DFT results

formula; symmetry; case; functional; remark; result
rhombohedral Hf2RuAl3; R-3m; -; HSE06; -; lowest optical phonon at the zone centre (negative if imaginary) 105.3 cm⁻¹
trigonal ZrSn2S3Se3; P3m1; (0001) plane strained biaxially by +1%; rVV10; -; lowest optical phonon at the zone centre (negative if imaginary) 20.31 cm⁻¹
cubic TiNbMoCu; F-43m; (001) plane strained biaxially by +1%; r2SCAN; -; lowest optical phonon at the zone centre (negative if imaginary) 168.2 cm⁻¹
monoclinic Mo2SSe2Te; Pm; -; rVV10; -; lowest optical phonon at the zone centre (negative if imaginary) 99.00 cm⁻¹
BaZnS2O8; R-3; -; PBEsol; -; "lowest optical phonon at the zone centre (negative if imaginary) 87.84 cm⁻¹; mean electronic relative permittivity 3.039; long-wavelength refractive index (mean over directions) 1.743; birefringence (extraordinary less ordinary index) -0.028"
tetragonal Nb3Ga2; P4/mbm; -; PBEsol; -; lowest optical phonon at the zone centre (negative if imaginary) 104.1 cm⁻¹
tetragonal WRu2Ni; P4/mmm; -; optB86b-vdW; -; lowest optical phonon at the zone centre (negative if imaginary) 105.6 cm⁻¹
orthorhombic TiRu6Si5; Cmmm; -; PET-OMat-S (machine-learned potential); -; lowest optical phonon at the zone centre (negative if imaginary) 77.21 cm⁻¹
cubic Hf2CrPd; Fm-3m; -; PET-OMat-S (machine-learned potential); -; lowest optical phonon at the zone centre (negative if imaginary) 135.8 cm⁻¹
hexagonal Si5C; P-6m2; -3% [1-100] uniaxial strain; PBEsol; -; lowest optical phonon at the zone centre (negative if imaginary) 62.28 cm⁻¹
orthorhombic MgCd2ZnTe4; Pmm2; -; PBEsol; -; lowest optical phonon at the zone centre (negative if imaginary) 34.54 cm⁻¹
full-Heusler TaFe2Al; Fm-3m; (110) plane strained biaxially by +0.8%; r2SCAN; -; "lowest optical phonon at the zone centre (negative if imaginary) 215.6 cm⁻¹; mean lattice thermal conductivity at 300 K 31.27 W/(m K); mean lattice thermal conductivity at 300 K with a single isotope of each element 31.73 W/(m K)"
monoclinic Cd2Zn2TeS3; Cm; -; PBEsol; -; lowest optical phonon at the zone centre (negative if imaginary) 34.22 cm⁻¹
cubic CoAl2; Fm-3m; -; HSE06; -; lowest optical phonon at the zone centre (negative if imaginary) 270.9 cm⁻¹
monoclinic Sb3AlSe2S2Te2; Cm; -; PET-OMat-S+D3(BJ) (machine-learned potential); -; lowest optical phonon at the zone centre (negative if imaginary) 38.38 cm⁻¹
rhombohedral ordered Sn0.5Si0.125Ge0.375; R3m; -; PET-OMat-S (machine-learned potential); -; lowest optical phonon at the zone centre (negative if imaginary) 21.84 cm⁻¹
Ag2ZnGeS2Te2; Fmm2; on the lattice of Ag2ZnSnS2Te2; PET-OMAD-S (machine-learned potential); -; lowest optical phonon at the zone centre (negative if imaginary) 42.81 cm⁻¹
monoclinic MgBeCd4Se2Te4; C2; +2% [010] uniaxial strain, lateral dimensions fixed; PBEsol; -; lowest optical phonon at the zone centre (negative if imaginary) 36.03 cm⁻¹
tetragonal Rb5AuI4; I4/mmm; (001) plane strained biaxially by +0.5%; PBEsol; -; "lowest optical phonon at the zone centre (negative if imaginary) 13.03 cm⁻¹; mean electronic relative permittivity 3.006; long-wavelength refractive index (mean over directions) 1.734; birefringence (extraordinary less ordinary index) -0.002"
triclinic NaAgHgGeSSe3; P1; -; r2SCAN; -; lowest optical phonon at the zone centre (negative if imaginary) 24.54 cm⁻¹
rhombohedral ordered ScTe0.5S0.5; R3m; -; r2SCAN; -; lowest optical phonon at the zone centre (negative if imaginary) 141.0 cm⁻¹
monoclinic Cs2Ag2Cd2Te3Se; C2; -; PET-OMAD-S (machine-learned potential); -; lowest optical phonon at the zone centre (negative if imaginary) 31.43 cm⁻¹
cubic Ca2PdAu; Fm-3m; (110)-plane biaxial strain: +1%, cell clamped out of plane; r2SCAN; -; lowest optical phonon at the zone centre (negative if imaginary) 47.99 cm⁻¹
trigonal TiSi3C4; P3m1; under 5 GPa pressure; PBEsol; -; "lowest optical phonon at the zone centre (negative if imaginary) 101.4 cm⁻¹; mean lattice thermal conductivity at 300 K 130.4 W/(m K); lattice thermal conductivity across the c axis at 300 K 171.2 W/(m K); lattice thermal conductivity along the c axis at 300 K 48.75 W/(m K); mean lattice thermal conductivity at 300 K with a single isotope of each element 147.8 W/(m K)"
trigonal ordered In0.5Ga0.5Se; P3m1; -; r²SCAN+D3(BJ); -; lowest optical phonon at the zone centre (negative if imaginary) 17.78 cm⁻¹
orthorhombic W2Mo2CrC5; Amm2; -; PET-OMat-S (machine-learned potential); -; lowest optical phonon at the zone centre (negative if imaginary) 99.38 cm⁻¹
Pt3Ni2Au; P4/mmm; at 2.5 GPa; HSE06; doubtful; lowest optical phonon at the zone centre (negative if imaginary) -302.1 cm⁻¹
rhombohedral Pd2Si; R-3m; -; MACE-MPA-0 (machine-learned potential); -; lowest optical phonon at the zone centre (negative if imaginary) 110.9 cm⁻¹
rhombohedral Be3ZnS3Te; R3m; -; PET-MAD-S 1.6 (machine-learned potential); -; lowest optical phonon at the zone centre (negative if imaginary) 113.5 cm⁻¹
monoclinic InGa2NAs2; Cm; -; PBEsol; -; lowest optical phonon at the zone centre (negative if imaginary) 53.39 cm⁻¹
Ba3Sr3P3ICl2; Cm; -3.6% biaxial strain in the (001) plane; PET-OMat-S (machine-learned potential); -; lowest optical phonon at the zone centre (negative if imaginary) 54.73 cm⁻¹
LiBa4CuC2O10; I-42m; +1.5% uniaxial strain along [100], other dimensions held; r2SCAN; -; lowest optical phonon at the zone centre (negative if imaginary) 42.13 cm⁻¹